compound & space group & method & resistivity times mean free path along worst axis [×10⁻¹⁶ Ω m²] \\
\hline
hexagonal ordered NiIn$_{0.5}$Ga$_{0.5}$ & P6$_{3}$/mmc & r²SCAN & 13.8 \\